DFT results

According to r²SCAN+rVV10, 76.5HfO₂-16.7Al₂O₃-6.8La₂O₃ glass (mol%) (remark: a learned potential made the glass) has a phonon entropy at room temperature of 2.31 k_B per atom and a zero-point energy of 71.5 meV/atom.
At the r²SCAN+rVV10 level, melt-quenched amorphous (HfO$_2$)$_{0.606}$(Al$_2$O$_3$)$_{0.143}$(ZrO$_2$)$_{0.251}$ (remark: a learned potential made the glass) shows a phonon entropy at room temperature of 2.21 k_B per atom and a zero-point energy of 72.7 meV/atom.
According to r²SCAN+rVV10, melt-quenched amorphous In$_8$Ga$_5$Te$_{87}$ (at.%) (remark: a learned potential made the glass) has a phonon entropy at room temperature of 6.07 k_B per atom and a zero-point energy of 17.1 meV/atom.
At the DFT (r2SCAN) level, a-Cu$_{46}$Zr$_{46}$Al$_8$ (at.%) (remark: a learned potential made the glass) shows a phonon entropy at room temperature of 4.32 k_B per atom and a zero-point energy of 28.7 meV/atom.
At the r²SCAN+rVV10 level, amorphous Ge25Se55Te20 (remark: a learned potential made the glass) shows a phonon entropy at room temperature of 5.09 k_B per atom and a zero-point energy of 26.2 meV/atom.
According to r²SCAN+rVV10, melt-quenched amorphous (ZnO)$_{0.838}$(MgO)$_{0.115}$(Ga$_2$O$_3$)$_{0.047}$ (remark: a learned potential made the glass) has a phonon entropy at room temperature of 2.72 k_B per atom and a zero-point energy of 60.2 meV/atom.
According to r²SCAN+rVV10, amorphous In80Zn20 oxide (remark: a learned potential made the glass) has a phonon entropy at room temperature of 2.72 k_B per atom and a zero-point energy of 59.0 meV/atom.
According to r²SCAN+rVV10, melt-quenched amorphous (TiO$_2$)$_{0.347}$(Nb$_2$O$_5$)$_{0.156}$(ZrO$_2$)$_{0.277}$(SiO$_2$)$_{0.22}$ (remark: a learned potential made the glass) has a phonon entropy at room temperature of 2.10 k_B per atom and a zero-point energy of 78.0 meV/atom.
According to r²SCAN+rVV10, melt-quenched amorphous Si$_{0.79}$Ca$_{0.21}$O$_{1.049}$N$_{0.494}$ (remark: a learned potential made the glass) has a phonon entropy at room temperature of 1.67 k_B per atom and a zero-point energy of 99.3 meV/atom.
According to r²SCAN+rVV10, melt-quenched amorphous In$_2$O$_3$–SnO$_2$ (70.9 mol% In$_2$O$_3$, 29.1 mol% SnO$_2$) (remark: a learned potential made the glass) has a phonon entropy at room temperature of 2.65 k_B per atom and a zero-point energy of 61.4 meV/atom.
According to DFT (r2SCAN), a-Co$_{69}$Fe$_{15}$B$_{16}$ (at.%) (remark: a learned potential made the glass) has a phonon entropy at room temperature of 3.14 k_B per atom and a zero-point energy of 46.2 meV/atom.
According to r²SCAN+rVV10, melt-quenched amorphous (Nb$_2$O$_5$)$_{0.399}$(TiO$_2$)$_{0.601}$ (remark: a learned potential made the glass) has a phonon entropy at room temperature of 2.23 k_B per atom and a zero-point energy of 72.9 meV/atom.
At the r²SCAN+rVV10 level, amorphous Sn67Zn26W7 oxide (remark: a learned potential made the glass) shows a phonon entropy at room temperature of 2.48 k_B per atom and a zero-point energy of 67.4 meV/atom.
At the r²SCAN+rVV10 level, melt-quenched amorphous SnO$_2$–ZnO–In$_2$O$_3$ (66.7 mol% SnO$_2$, 27.5 mol% ZnO, 5.8 mol% In$_2$O$_3$) (remark: a learned potential made the glass) shows a phonon entropy at room temperature of 2.50 k_B per atom and a zero-point energy of 65.7 meV/atom.
At the r²SCAN+rVV10 level, melt-quenched amorphous (Ta$_2$O$_5$)$_{0.089}$(ZrO$_2$)$_{0.168}$(La$_2$O$_3$)$_{0.028}$(TeO$_2$)$_{0.715}$ (remark: a learned potential made the glass) shows a phonon entropy at room temperature of 2.77 k_B per atom and a zero-point energy of 63.9 meV/atom.
At the r²SCAN+rVV10 level, melt-quenched amorphous (TiO$_2$)$_{0.85}$(BaO)$_{0.1}$(ZrO$_2$)$_{0.05}$ (remark: a learned potential made the glass) shows a phonon entropy at room temperature of 2.19 k_B per atom and a zero-point energy of 72.3 meV/atom.
At the r²SCAN+rVV10 level, melt-quenched amorphous (Al$_2$O$_3$)$_{0.418}$(GeO$_2$)$_{0.582}$ (remark: a learned potential made the glass) shows a phonon entropy at room temperature of 1.85 k_B per atom and a zero-point energy of 85.7 meV/atom.
At the r²SCAN+rVV10 level, melt-quenched amorphous (HfO$_2$)$_{0.18}$(TiO$_2$)$_{0.07}$(TeO$_2$)$_{0.75}$ (remark: a learned potential made the glass) shows a phonon entropy at room temperature of 2.77 k_B per atom and a zero-point energy of 63.8 meV/atom.
At the r²SCAN+rVV10 level, melt-quenched amorphous (B$_2$O$_3$)$_{0.282}$(GeO$_2$)$_{0.462}$(SiO$_2$)$_{0.256}$ (remark: a learned potential made the glass) shows a phonon entropy at room temperature of 1.89 k_B per atom and a zero-point energy of 105 meV/atom.
According to r²SCAN+rVV10, amorphous In39Zn36Sn25 oxide (remark: a learned potential made the glass) has a phonon entropy at room temperature of 2.68 k_B per atom and a zero-point energy of 61.3 meV/atom.
According to r²SCAN+rVV10, melt-quenched amorphous Si$_{18}$Te$_{82}$ (at.%) (remark: a learned potential made the glass) has a phonon entropy at room temperature of 5.56 k_B per atom and a zero-point energy of 24.0 meV/atom.
According to r²SCAN+rVV10, melt-quenched amorphous As$_{48}$Se$_{52}$ (at.%) (remark: a learned potential made the glass) has a phonon entropy at room temperature of 4.98 k_B per atom and a zero-point energy of 26.4 meV/atom.
At the r²SCAN+rVV10 level, melt-quenched amorphous Sb$_9$Se$_{91}$ (at.%) (remark: a learned potential made the glass) shows a phonon entropy at room temperature of 5.45 k_B per atom and a zero-point energy of 23.3 meV/atom.
At the r²SCAN+rVV10 level, melt-quenched amorphous B$_{26}$C$_{48}$N$_{26}$ (at.%, density 2.574 g/cm³) (remark: a learned potential made the glass) shows a phonon entropy at room temperature of 0.740 k_B per atom and a zero-point energy of 155 meV/atom.